Computed values

* W2SnSe5Te (Cm, No. 8): r²SCAN+rVV10 average distance from Se to its 2 nearest neighbors 2.575 Å